DFT results

compound	space group	case	method	remark	result
Th6Mn23-type Fe23Y6	Fm-3m, No. 225	-	r2SCAN meta-GGA	-	shortest Fe–Fe distance 2.48 Å; nearest-neighbour bond length d(Y–Fe) 2.92 Å
actinium copper aluminum oxide Ac3Cu2AlO9	P-3m1, No. 164	-	HSE06 hybrid DFT	-	calculated minimum direct energy gap 2.02 eV; calculated band-gap energy (incl. SOC) 1.74 eV
calcium copper silicide CaCu2Si2	I4/mmm, No. 139	(101) face	DFT (PBEsol)	-	work function Φ 2.8 eV
Sr2Sb2O4BrCl	Pm, No. 6	1 + 1 superlattice	optB88-vdW	-	directional harmonic mean hole mass ⟨1/m_h*⟩⁻¹ 1.178 m₀
MgSb2Te4	R-3m	temperature: 600, bands: hse06, carriers: holes, doping: 19	perturbation theory (r²SCAN)	-	AMSET input high-frequency relative permittivity 20.0
rubidium thallium silver chloride RbTlAgCl3	P21/m, No. 11	-	r²SCAN+rVV10 shifted to the HSE06 gap	-	long-wavelength limit of the optical refractive index n_∞ 1.83; high-frequency dielectric constant ε_∞ 3.35; refractive index at a wavelength of 589 nm 1.88; double refraction at long wavelengths 0.022; birefringence at 589 nm 0.032; Abbe number (ν_d) 22
La-Y-Pd compound La3YPd12	P4/mmm, No. 123	-	r2SCAN meta-GGA	-	density of states at the Fermi level 0.24 per eV per atom
Mg4Cd4Te3SSe4	P1	-	DFT (PBEsol)	-	calculated E_gap 0.0 eV
Ca5B3O9F	Cm, No. 8	-	vdW-DF3-opt2	-	enthalpy of formation -3.2 eV atom⁻¹
ZnAlSbTe	P3m1	(11-22) surface	r2SCAN meta-GGA	-	surface energy 0.6 J/m²
VB2F8	C2/m, No. 12	-	r²SCAN+U+rVV10	-	elastic constant C44 14.6 GPa; elastic constant C55 21.8 GPa; elastic constant C66 6.4 GPa; elastic constant C15 -13.3 GPa; elastic constant C25 -5.0 GPa; elastic constant C35 1.2 GPa
cesium silver oxide CsAgO2	C2/c, No. 15	-	SevenNet-l3i5+D3(BJ) (machine-learned potential)	-	lowest optical phonon frequency at Γ (imaginary shown as negative) 48.01 1/cm
Zn3Cd2Se2Te3	Cm, No. 8	-	PET-OMat-S (machine-learned potential)	-	G_H 19.37 GPa; Hill-averaged Young's modulus 50.49 GPa; Poisson's ratio ν_H in the Hill approximation 0.303; longitudinal sound velocity v_l (polycrystalline) 3.567 km s⁻¹; polycrystalline shear wave velocity 1.895 km s⁻¹; Debye temperature from elastic constants 203.8 K
calcium aluminum gallium nitride Ca2AlGaN2	P4mm, No. 99	-	r²SCAN-L	doubtful	DOS within ~0.4 eV of E_F 0.166 states/eV per atom
Y-Pd-In-Al compound Y3Pd3InAl2	Amm2, No. 38	-	r²SCAN+rVV10	-	shear modulus μ 34 GPa; elastic modulus (E) 92 GPa
orthorhombic As2O5	-	Mn-on-As substitution, site 4a at 0.12 0.03 0.28	r²SCAN with HSE06 band edges	-	ZPL energy for electron capture by the +1 charge state 2.40 eV; relaxation energy for electron capture in charge state +1 0.83 eV; average phonon energy for electron capture in charge state +1 85 meV; Huang–Rhys factor (lower bound) for electron capture in the +1 charge state 9.7; classical barrier for nonradiative electron capture in the +1 charge state 0.75 eV; vertical emission energy for radiative electron capture by the +1 state 1.58 eV